Calculated properties

Crystal	Space group	Case	Method	ΔE_ads of undissociated CH4 at the r²SCAN level [eV]
K2MgGeTe4	I-42m	(110) surface	r2SCAN	-0.10
Sc15Hf7Al13C28(0001) surface	R3, #146	-	r2SCAN	-0.34